Hg4CdTeSe4 (I-4m2), electrons | r2SCAN + spin-orbit coupling (remark: The undoped crystal's own electrons and holes change the coefficient by 10 μV/K or more up to 10¹⁸ per cm³ at 300 K, up to 10¹⁹ at 600 K and up to 10¹⁹ at 900 K, and the second set's often at heavier doping and lower temperature too. Those values hang on the gap, and on giving electrons and holes the same relaxation time. r2SCAN can close a real gap) | maximum PF/τ at room temperature: 1.2 ×10¹⁰ W/(m K² s) | maximum PF/τ at 600 K: 2.9 ×10¹⁰ W/(m K² s) | maximum PF/τ at 900 K: 5.0 ×10¹⁰ W/(m K² s)
monoclinic O8Sr3Ta2 (#15), CB electrons | r2SCAN + spin-orbit coupling | maximum PF/τ at room temperature: 8.8 ×10¹⁰ W/(m K² s) | maximum PF/τ at 600 K: 12 ×10¹⁰ W/(m K² s) | maximum PF/τ at 900 K: 13 ×10¹⁰ W/(m K² s)
AgMg2AlSe4 (I-42m), electrons | HSE06 + spin-orbit coupling | maximum PF/τ at room temperature: 1.8 ×10¹⁰ W/(m K² s) | maximum PF/τ at 600 K: 4.9 ×10¹⁰ W/(m K² s) | maximum PF/τ at 900 K: 8.7 ×10¹⁰ W/(m K² s)
CsCO2N5 (C2/c), holes | r2SCAN + spin-orbit coupling (remark: The holes are so heavy that they may hop rather than move in bands, which the calculation assumes) | maximum PF/τ at room temperature: 3.0 ×10¹⁰ W/(m K² s) | maximum PF/τ at 600 K: 2.5 ×10¹⁰ W/(m K² s) | maximum PF/τ at 900 K: 2.5 ×10¹⁰ W/(m K² s)
rhombohedral ClCsO3 (#160), CB electrons | r2SCAN + spin-orbit coupling | maximum PF/τ at room temperature: 10 ×10¹⁰ W/(m K² s) | maximum PF/τ at 600 K: 30 ×10¹⁰ W/(m K² s) | maximum PF/τ at 900 K: 51 ×10¹⁰ W/(m K² s)
orthorhombic AsCuS4Sn (#74), p-type transport | HSE06 + spin-orbit coupling | maximum PF/τ at room temperature: 23 ×10¹⁰ W/(m K² s) | maximum PF/τ at 600 K: 44 ×10¹⁰ W/(m K² s) | maximum PF/τ at 900 K: 62 ×10¹⁰ W/(m K² s)
Ca2PtSnO6 (P21/c), holes | r2SCAN + spin-orbit coupling | peak relaxation-time-normalized power factor at room temperature with S at least 100 μV K⁻¹ in absolute value: 6.4 ×10¹⁰ W/(m K² s)
thenardite-type Cd2O4Si, p-type transport | HSE06 + spin-orbit coupling | maximum PF/τ at room temperature: 16 ×10¹⁰ W/(m K² s) | maximum PF/τ at 600 K: 32 ×10¹⁰ W/(m K² s) | maximum PF/τ at 900 K: 38 ×10¹⁰ W/(m K² s)
C5H5N2NaO4 (P-1), electrons | HSE06 + spin-orbit coupling (remark: The electrons are so heavy that they may hop rather than move in bands, which the calculation assumes) | maximum PF/τ at room temperature: 6.7 ×10¹⁰ W/(m K² s) | maximum PF/τ at 600 K: 10 ×10¹⁰ W/(m K² s) | maximum PF/τ at 900 K: 11 ×10¹⁰ W/(m K² s)
cubic OS3Zn4 (#215), p-type transport | HSE06 + spin-orbit coupling | maximum PF/τ at room temperature: 22 ×10¹⁰ W/(m K² s) | maximum PF/τ at 600 K: 67 ×10¹⁰ W/(m K² s) | maximum PF/τ at 900 K: 110 ×10¹⁰ W/(m K² s)
orthorhombic SnSr2 (#62), CB electrons | r2SCAN + spin-orbit coupling (remark: The undoped crystal's own electrons and holes change the coefficient by 10 μV/K or more up to 10¹⁸ per cm³ at 600 K and up to 10¹⁹ at 900 K, and the second set's often at heavier doping and lower temperature too. Those values hang on the gap, and on giving electrons and holes the same relaxation time. r2SCAN usually makes a gap too narrow. HSE06 gives these bands a gap of 0.57 eV) | peak relaxation-time-normalized power factor at room temperature with S at least 100 μV K⁻¹ in absolute value: 3.0 ×10¹⁰ W/(m K² s)
monoclinic BiO4Y (#15), p-type transport | HSE06 + spin-orbit coupling | maximum PF/τ at room temperature: 9.5 ×10¹⁰ W/(m K² s) | maximum PF/τ at 600 K: 23 ×10¹⁰ W/(m K² s) | maximum PF/τ at 900 K: 30 ×10¹⁰ W/(m K² s)
triclinic O7P2Sn (#2), p-type transport | r2SCAN + spin-orbit coupling (remark: The holes are so heavy that they may hop rather than move in bands, which the calculation assumes) | maximum PF/τ at room temperature: 7.5 ×10¹⁰ W/(m K² s) | maximum PF/τ at 600 K: 9.3 ×10¹⁰ W/(m K² s) | maximum PF/τ at 900 K: 9.2 ×10¹⁰ W/(m K² s)
BiScS3 (R3c), electrons | HSE06 + spin-orbit coupling | maximum PF/τ at room temperature: 5.3 ×10¹⁰ W/(m K² s) | maximum PF/τ at 600 K: 13 ×10¹⁰ W/(m K² s) | maximum PF/τ at 900 K: 19 ×10¹⁰ W/(m K² s)
CaAl2C2 (P-3m1), holes | HSE06 + spin-orbit coupling | peak relaxation-time-normalized power factor at room temperature with S at least 100 μV K⁻¹ in absolute value: 20 ×10¹⁰ W/(m K² s)
trigonal F6SnZn2 (#162), p-type transport | HSE06 + spin-orbit coupling | maximum PF/τ at room temperature: 8.4 ×10¹⁰ W/(m K² s) | maximum PF/τ at 600 K: 23 ×10¹⁰ W/(m K² s) | maximum PF/τ at 900 K: 38 ×10¹⁰ W/(m K² s)
orthorhombic NiSe5Ta2, CB electrons | r2SCAN + spin-orbit coupling (remark: The undoped crystal's own electrons and holes change the coefficient by 10 μV/K or more up to 10²⁰ per cm³ at 300 K, up to 10²¹ at 600 K and up to 10²¹ at 900 K, and the second set's often at heavier doping and lower temperature too. Those values hang on the overlap, and on giving electrons and holes the same relaxation time. r2SCAN can close a real gap) | maximum PF/τ at room temperature: 12 ×10¹⁰ W/(m K² s) | maximum PF/τ at 600 K: 17 ×10¹⁰ W/(m K² s) | maximum PF/τ at 900 K: 21 ×10¹⁰ W/(m K² s)
rhombohedral Ag3AsO4 (#161), p-type transport | r2SCAN + spin-orbit coupling (remark: The undoped crystal's own electrons and holes change the coefficient by 10 μV/K or more up to 10¹⁸ per cm³ at 300 K, up to 10²⁰ at 600 K and up to 10²⁰ at 900 K, and the second set's often at heavier doping and lower temperature too. Those values, of which some even have their sign reversed, hang on the gap, and on giving electrons and holes the same relaxation time. r2SCAN usually makes a gap too narrow. HSE06 gives these bands a gap of 1.40 eV) | maximum PF/τ at room temperature: 17 ×10¹⁰ W/(m K² s) | maximum PF/τ at 600 K: 22 ×10¹⁰ W/(m K² s) | maximum PF/τ at 900 K: 21 ×10¹⁰ W/(m K² s)
CaSn4Se5 (Immm), electrons | HSE06 + spin-orbit coupling | maximum PF/τ at room temperature: 7.9 ×10¹⁰ W/(m K² s) | maximum PF/τ at 600 K: 21 ×10¹⁰ W/(m K² s)
Rb2Te5 (C2/m), holes | HSE06 + spin-orbit coupling | maximum PF/τ at room temperature: 13 ×10¹⁰ W/(m K² s) | maximum PF/τ at 600 K: 31 ×10¹⁰ W/(m K² s) | maximum PF/τ at 900 K: 44 ×10¹⁰ W/(m K² s)
orthorhombic AgAsS (#62), p-type transport | HSE06 + spin-orbit coupling | maximum PF/τ at room temperature: 6.4 ×10¹⁰ W/(m K² s) | maximum PF/τ at 600 K: 20 ×10¹⁰ W/(m K² s) | maximum PF/τ at 900 K: 36 ×10¹⁰ W/(m K² s)
rhombohedral MgO6PdSr3 (#167), CB electrons | HSE06 + spin-orbit coupling (remark: The electrons are so heavy that they may hop rather than move in bands, which the calculation assumes) | maximum PF/τ at room temperature: 21 ×10¹⁰ W/(m K² s) | maximum PF/τ at 600 K: 25 ×10¹⁰ W/(m K² s) | maximum PF/τ at 900 K: 24 ×10¹⁰ W/(m K² s)
orthorhombic AgBiCl2S (#63), p-type transport | HSE06 + spin-orbit coupling | peak relaxation-time-normalized power factor at room temperature with S at least 100 μV K⁻¹ in absolute value: 14 ×10¹⁰ W/(m K² s)
monoclinic CuMgTe3Y (#11), p-type transport | HSE06 + spin-orbit coupling | maximum PF/τ at room temperature: 4.6 ×10¹⁰ W/(m K² s) | maximum PF/τ at 600 K: 12 ×10¹⁰ W/(m K² s) | maximum PF/τ at 900 K: 18 ×10¹⁰ W/(m K² s)